{"formula": "PbBiF₇", "sg": "No. 4", "xc": "r²SCAN", "atomic volume [A^3/atom]": 16.4}
{"formula": "MnPd₅Sb", "sg": "No. 123", "xc": "MACE-MPA-0 (machine-learned potential)", "remark": "without LO-TO splitting", "ω_max(Γ) [cm-1]": 204}
{"formula": "NiIrCu", "sg": "No. 63", "xc": "r²SCAN", "N(E_F) with SOC [per eV per atom]": 0.94, "cohesive energy E_c including the spin-orbit interaction [eV/atom]": 4.88}
{"formula": "B20 cobalt monosilicide", "xc": "the RPA on formation and cohesion (on r2SCAN's orbitals)", "remark": "from ferromagnetic hcp Co", "formation energy in the random phase approximation [eV/atom]": -0.469, "measured": "formation enthalpy -100 kJ/mol (298 K)"}
{"formula": "Ti₈C₅", "sg": "No. 166", "case": "C 1s XPS peak, reference: graphite, in space group 194", "xc": "r²SCAN", "binding energy below the Fermi energy [eV]": 281.59, "core-level ΔE_b [eV]": -2.81, "initial-state contribution to the core-level shift [eV]": -1.59, "screening contribution to ΔE_B [eV]": -1.22}
{"formula": "Ca₂AlNbO₆", "sg": "No. 14", "xc": "r²SCAN", "coefficient of thermal expansion (CTE) in the a direction at 300 K [×10⁻⁶ K⁻¹]": 12.4, "α_b (300 K) [×10⁻⁶ K⁻¹]": 2.4, "linear thermal expansion coefficient along the c axis at 300 K [×10⁻⁶ K⁻¹]": 11.9}
{"formula": "YPt₄", "sg": "No. 74", "xc": "r²SCAN", "Y-site V_zz [×10²¹ V/m²]": 1.91, "electric field gradient asymmetry η at the yttrium nucleus": 0.59}
{"formula": "ZnAl₂Se₄ (100) (I4̄)/RbBr (100) (Fm3̄m)", "xc": "r2SCAN+rVV10 with HSE06 band edges", "VBM of ZnAl₂Se₄ relative to RbBr [eV]": -0.73, "CBM of ZnAl₂Se₄ relative to RbBr [eV]": -2.86}
{"formula": "Mg3AgAu2", "sg": "P4/mmm", "xc": "r²SCAN", "atomic volume [A^3/atom]": 17.7}
{"formula": "NbCl₄ (niobium(IV) chloride)", "sg": "No. 12", "xc": "r2SCAN+rVV10 and r2SCAN", "frequency ω of the strongest infrared-active mode [cm-1]": 392, "IR intensity of the most intense mode [km/mol]": 415, "sum of IR intensities [km/mol]": 922, "highest polar LO phonon frequency [cm-1]": 444}
{"formula": "Nb2Mo3", "sg": "R-3m", "case": "at 2 GPa", "xc": "HSE06", "electronic DOS in a window of about ±0.2 eV centered on the Fermi energy [states/eV per atom]": 0.433}
{"formula": "TaCuSn₂", "sg": "No. 129", "xc": "r²SCAN", "bare intraband plasma frequency ħω_p [eV]": 1.81, "minimum Drude plasma frequency over polarization directions [eV]": 1.35, "energy of the lowest-lying plasmon [eV]": 16.30, "solar absorptance at zero transmittance [%]": 45, "luminous transmittance of a 10 nm thick film [%]": 15, "width of the hyperbolic frequency range [eV]": 0.00}
{"formula": "Rb₂Cd(SeO₃)₂", "sg": "No. 166", "case": "point defect Cdᵢ", "xc": "r2SCAN with HSE06 band edges", "remark": "further charges may be stable", "ZPL position for electron capture by a center of charge +1 [eV]": 3.16, "structural relaxation energy after a defect of charge +1 captures an electron [eV]": 2.19, "peak photon energy emitted if electron capture by the +1 charge state is radiative [eV]": 0.96, "luminescence band width at 300 K for capture of an electron by the defect with charge +1 [eV]": 0.82}
{"formula": "Pm-3n V3Ge(110) on Pnma CaH2(100)", "xc": "r2SCAN+rVV10", "remark": "this method failed a lab check: work of separation", "work of separation per unit area [J m⁻²]": 2.04}
{"formula": "SrAg₄Sb₂", "sg": "No. 166", "case": "hole carriers", "xc": "r2SCAN with spin–orbit coupling", "remark": "The undoped crystal's own electrons and holes change the coefficient by 10 μV/K or more up to 10²¹ per cm³ at 300 K, up to 10²¹ at 600 K and up to 10²¹ at 900 K, and the second set's often at heavier doping and lower temperature too. Those values, of which some even have their sign reversed, hang on the overlap, and on giving electrons and holes the same relaxation time. r2SCAN can close a real gap. HSE06 gives these bands no gap", "thermoelectric power at 900 K and a carrier density of 1e+18 cm⁻³ [μV/K]": -28, "thermoelectric power at 900 K and a carrier density of 1e+19 cm⁻³ [μV/K]": -28, "thermoelectric power at 900 K and a carrier density of 1e+20 cm⁻³ [μV/K]": -26, "thermoelectric power at 900 K and a carrier density of 1e+21 cm⁻³ [μV/K]": 5}
{"formula": "HfTiCN", "sg": "No. 160", "xc": "PBEsol", "compression modulus [GPa]": 268}
{"formula": "MnFe₃S₄", "sg": "No. 111", "xc": "PBEsol", "remark": "without LO-TO splitting", "ω_max(Γ) [cm-1]": 452}
{"formula": "SrCaO2", "sg": "R-3m", "xc": "r²SCAN", "energy spacing of the two uppermost valence bands [eV]": 0.00}
{"formula": "Ta₄NbW₃", "sg": "No. 47", "xc": "r²SCAN", "reflectance at a wavelength of 450 nm [%]": 49, "reflectance at a wavelength of 550 nm [%]": 48, "reflectance at a wavelength of 633 nm [%]": 53, "reflectance at a wavelength of 650 nm [%]": 55}
{"formula": "Fe₂Ni₃Ag", "sg": "No. 123", "xc": "MS1", "atomic volume [A^3/atom]": 12.0}
{"formula": "Hf₂WNi₄Ge₄", "sg": "No. 71", "xc": "SOGGA11", "remark": "doubtful: it includes the strain energy of another functional's geometry", "E_f [eV/atom]": -0.41}
{"formula": "Al₂AsSb", "sg": "No. 25", "case": "point defect Al_As⁰ (site 2 of 2), pure-element reservoirs, 48-atom supercell", "xc": "PBEsol", "remark": "doubtful", "formation energy E_f [eV]": 3.17}
{"formula": "Cu₃AgIn", "sg": "No. 8", "case": "external pressure of 10 GPa", "xc": "PET-OMAD-S (machine-learned potential)", "remark": "doubtful: it relaxed to a cell whose proportions differ from the given one's by over 8%", "lowest optical phonon frequency at Γ (imaginary shown as negative) [cm-1]": 105.8}
{"formula": "Ta₅Nb₅Rh₂", "sg": "No. 12", "xc": "r²SCAN", "Ta 5d electron count per atom (filled states)": 4.0, "centroid of the occupied Ta 5d PDOS (E_F = 0) [eV]": -2.03, "Nb 4d electron count per atom (filled states)": 4.2, "centroid of the occupied Nb 4d PDOS (E_F = 0) [eV]": -2.12, "Rh 4d electron count per atom (filled states)": 8.2, "centroid of the occupied Rh 4d PDOS (E_F = 0) [eV]": -3.38}